Simulation summary

At the r2SCAN with HSE06's shift level, a-Ga23.5Sn13.8O62.8 (remark: a learned potential made the glass) shows a refractive index at 633 nm of 1.985.
According to r2SCAN with HSE06's shift, a-In22.5Zn11.9Ga8.1O57.6 (remark: a learned potential made the glass) has a refractive index at 633 nm of 2.079.
According to r2SCAN with HSE06's shift, amorphous Sn41In29Ga23Zr7 oxide (remark: a learned potential made the glass) has a refractive index at 633 nm of 2.062.
According to r2SCAN with HSE06's shift, a-Al14.5Sn14.1Zn10.6O60.7 (remark: a learned potential made the glass) has a refractive index at 633 nm of 1.893.